DFT results

Ba1 Cu1 La1 O4 (I4mm, no. 107), T = 300 K
functional: r2SCAN
wavenumber below which modes carry 50% of the heat in a polycrystal with 100 nm grains: 72 1/cm
wavenumber below which modes carry 90% of the heat in a polycrystal with 100 nm grains: 295 1/cm

MoO3 (Pc)
functional: r2SCAN
shear modulus G: 27.3 GPa
tensile modulus: 64.5 GPa
Poisson ratio (ν): 0.18
mass per unit volume: 4.40 g/cm3
bulk modulus (K): 32.2 GPa
universal elastic anisotropy (A_U): 3.2
lab value: MoO3 (Pnma): density = 4.7 g/cm³ (298 K)

ordered Sr2.5Ca0.5Ag (Immm, no. 71)
functional: r2SCAN
remark: metallic, and in good metals electrons carry most of the heat
bulk/shear modulus ratio: 2.04
compressional wave velocity: 2.95 km/s
v_t: 1.61 km/s
average speed of sound: 1.79 km/s
Debye temperature (Θ_D): 152 K
minimum phonon thermal conductivity: 0.28 W m⁻¹ K⁻¹

La1 N2 O1 Ta1 (Pmc21, no. 26)
functional: vdW-DF3-opt2
hole effective mass (harmonic mean over directions): 1.399 m0

SnZnTe2 (P3m1)
functional: rev-vdW-DF2
bulk modulus B: 23 GPa

AlOCl on WSeTe
functional: r2SCAN+rVV10 with HSE06 band edges
conduction-band edge of AlOCl above that of WSeTe: 1.72 eV

Ag1 Al4 (I4/mmm, no. 139)
functional: r2SCAN
principal EFG component V_zz at the Ag site: -0.28 ×10²¹ V/m²
EFG asymmetry (Ag): 0.00

Ca2 Ge3 In1 Ir2 (Cm, no. 8)
functional: r2SCAN
C_abs/V of a small sphere in water (400–700 nm): 19 μm²/μm³
C_abs/V of a small sphere in water (700–1350 nm): 6.5 μm²/μm³

Al2 Ir2 Mn1 Ni1 Ti2 (P-4m2, no. 115), substitutional Pt impurity at the Ir site (site 1 of 2), 1-in-8 replacement
functional: r2SCAN
ΔE_sub: 0.06 eV

CH4 (C2/c, no. 15), at 6 gigapascals
functional: HSE06+D3
atomic volume: 6.0 Å³/atom

Mo1 O6 Ti1 Zr1 (Pc, no. 7)
functional: r2SCAN+U
electron band mass: 1.10 m0

La1 Mn2 O7 Sr2 (I4/mmm, no. 139)
functional: r2SCAN+U
saturation magnetisation μ_0M_s: 0.54 T
Fermi-level spin polarization: 100 %

film of Ca4P2O(001) on hexagonal MoS2(0001)
functional: r2SCAN+rVV10
interfacial work of separation: 0.55 J m⁻²
minimum interfacial distance: 2.86 Å
interface dipole barrier: -1.14 eV

film of cubic BN(110) on GaS(0001)
functional: r2SCAN+rVV10
interfacial work of separation: 0.278 J m⁻²
minimum interfacial distance: 3.22 Å
interface dipole barrier: -0.0238 eV

Ni2Ga3 on a BAs(001) substrate
functional: r2SCAN
interfacial energy per unit area (γ_int): 1.12 J m⁻²

Hf1 Mo2 O8 (Pmn21, no. 31), wavelength: 213, thickness: 1000, diameter: 30, bias: 2, gap: HSE06, bands: semilocal
functional: a photodiode's simulation (drift-diffusion, with HSE06's gap and AMSET on r2SCAN's bands)
photodetector bandwidth: 2.73 GHz
photodiode quantum efficiency (QE) at 213 nm: 100 %
efficiency-bandwidth product: 2.73 GHz
saturation current density J_sat: 348.3 A/cm²

MnN (Fm-3m), Cl substituting for N, 1 in 16
functional: PBEsol
remark: not the ground state
ΔE_sub: 2.73 eV

I8 Pb3 Rb2 (C2/m, no. 12)
functional: r2SCAN+rVV10
mass-specific isochoric heat capacity at 298 K: 0.178 J/(g K)

rhombohedral GaF3, substitutional Ce impurity at the Ga site, optimal growth conditions for forming the defect
functional: r2SCAN with HSE06 band edges
defect formation energy ΔH_D,q (q = +1, E_F = E_V): -3.17 eV
defect formation energy ΔH_D,q (q = 0, E_F = E_V): 1.66 eV

Bi2 O6 Te1 (Ccce, no. 68)
functional: r2SCAN+D4
remark: without LO-TO splitting
maximum zone-center phonon frequency (no LO-TO splitting): 774 1/cm

Ti2MnAg (P4/mmm)
functional: r2SCAN
distance between the nearest titanium and manganese atoms: 2.53 Å
distance between the nearest titanium and silver atoms: 2.92 Å

O8 P2 Rb1 Rh1 (C2/m, no. 12)
functional: r2SCAN
E_hull: 45 meV/atom
cohesive energy per atom: 4.83 eV per atom
mass per unit volume: 3.66 g/cm3

Ca1 F6 K1 Zn1 (Imma, no. 74)
functional: r2SCAN
n-type DOS effective mass: 15 m0
effective conduction band density of states (300 K): 1.4e+21 cm⁻³
effective hole mass: 3.2 m0
density of states effective mass of holes: 4.4 m0
N_V (300 K): 2.3e+20 cm⁻³
valence-band separation E_v1 − E_v2 within the VBM spin channel: 0.15 eV

Sc2Pd9Ga (P4/mmm)
functional: BEEF-vdW
density of states N(E) averaged over approximately E_F ± 0.4 eV: 0.669 states/eV per atom

Na2 Se6 U1 Zr2 (C2/m, no. 12)
functional: r2SCAN+rVV10
average volume of sodium atoms by Bader partitioning: 9.3 Å³
average volume of uranium atoms by Bader partitioning: 21.2 Å³
average volume of zirconium atoms by Bader partitioning: 14.2 Å³
average volume of selenium atoms by Bader partitioning: 35.0 Å³

InGaSn6 (P4/mmm)
functional: r2SCAN
average volume of indium atoms by Bader partitioning: 24.9 Å³
average volume of gallium atoms by Bader partitioning: 21.8 Å³
average volume of tin atoms by Bader partitioning: 27.1 Å³

Bi1 O2 (P42/mnm, no. 136)
functional: r2SCAN
calculated band-gap energy: 0.00 eV
lab value: Bi1 O2 (monoclinic, C2/c): optical gap = 2.0 eV (powder, UV-Vis diffuse reflectance)

MgTiAu2 (Pmmm)
functional: r2SCAN
principal EFG component V_zz at the Mg site: 0.05 ×10²¹ V/m²
unsigned quadrupole coupling constant (QCC) of Mg: 0.249 MHz
Mg NQR frequency ν_NQR (highest line): 0.074 MHz
principal EFG component V_zz at the Ti site: 1.98 ×10²¹ V/m²
EFG asymmetry (Ti): 0.17

Cu1 Ga1 Mg1 Rh1 (Pmmm, no. 47)
functional: r2SCAN
distance between the nearest magnesium and copper atoms: 2.61 Å
distance between the nearest rhodium and gallium atoms: 2.61 Å

Cl2 Cr3 F6 K2 (P21/c, no. 14)
functional: r2SCAN+U
K 3p orbital occupancy per atom: 6.0
normalized first moment of the occupied K 3p projected density of states about the VBM: -13.67 eV
Cr 3d orbital occupancy per atom: 4.3
normalized first moment of the occupied Cr 3d projected density of states about the VBM: -1.73 eV
Cl 3p orbital occupancy per atom: 5.7
normalized first moment of the occupied Cl 3p projected density of states about the VBM: -3.23 eV

C8H21NO3Se (P-1, no. 2)
functional: r2SCAN+rVV10
average net Bader charge per C atom: 0.10 e
average net Bader charge per H atom: 0.08 e
average net Bader charge per O atom: -1.15 e
average net Bader charge per N atom: -0.99 e
average net Bader charge per Se atom: 1.96 e

Ag4 Sb1 Se4 (C2/m, no. 12)
functional: r2SCAN+rVV10
principal EFG component V_zz at the Sb site: 3.67 ×10²¹ V/m²
EFG asymmetry (Sb): 0.89
unsigned quadrupole coupling constant (QCC) of Sb: 48.1 MHz
Sb NQR frequency ν_NQR (highest line): 13.0 MHz